DFT results

SCAN gives Al₄HfZr (space group F4̄3m) a unit cell volume of 413.0 Å³ and a number of formula units Z of 4.
r2SCAN gives SiY₂Zn₃ (space group Pmm2) a cell volume V of 119.9 Å³ and a number of formula units Z of 1.
PBEsol gives B₂Se₃ (boron selenide) (space group P3₁21) a conventional cell volume of 314.8 Å³ and a number of atoms in the cell of 15.
r2SCAN predicts that AgNbO₄Sr (space group P1) has a unit-cell volume (Z = 11) of 1120 Å³ and a volume per atom of 14.55 Å³.
HSE06 predicts that Pb₄S₅Sr (space group Immm) has a unit-cell volume (20 atoms) of 535.4 Å³.
r2SCAN predicts that sinoite (disilicon dinitride oxide) has a unit cell volume (20 atoms) of 237.4 Å³.
SevenNet-l3i5 (machine-learned potential) gives Zr4B2SbS (space group P-6m2) a conventional cell volume (8 atoms) of 142.6 Å³.
LDA gives ordered Zr₀.₅Ti₀.₅O₂ (space group I4₁/a) a unit cell volume (24 atoms) of 249.3 Å³ and a volume per atom of 10.39 Å³.
r2SCAN gives Li4Sc3InTe8 (space group C2/m) a volume of the unit cell of 836.1 Å³, a number of formula units Z of 2 and a volume per atom of 26.13 Å³.
r2SCAN+rVV10 gives trigonal yttrium oxide sulfide a volume of the conventional unit cell (5 atoms) of 81.50 Å³ and a volume per atom of 16.30 Å³.
r2SCAN predicts that Zn3Ga2Te2O12 (space group P1) has a volume of the unit cell (19 atoms) of 222.9 Å³ and a volume per atom of 11.73 Å³.
HSE06 gives Br₆MoV (space group R3̄) a cell volume (hexagonal axes, 24 atoms) of 637.3 Å³ and a volume per atom of 26.56 Å³.
PET-OMat-S (machine-learned potential) predicts that body-centered cubic sodium has a volume of the conventional unit cell of 73.87 Å³ and a number of atoms in the cell of 2.
r2SCAN-L gives CuGaHf₄ (space group I422) a volume of the conventional unit cell of 227.4 Å³ and a number of formula units Z of 2.
r2SCAN gives Tl₃AsSe₃ (thallium arsenic selenide) (space group R3m) a cell volume V (hexagonal axes, Z = 3) of 632.6 Å³.
HSE06 gives Cu₂In₆LaY (space group Amm2) a cell volume of 468.2 Å³, a number of atoms in the cell of 20 and a volume per atom of 23.41 Å³.